Computed values

In2AlGaSe6 (space group R3m, rhombohedral); r²SCAN+D3(BJ); cell volume V (hexagonal axes): 762.4 Å³; number of formula units Z: 3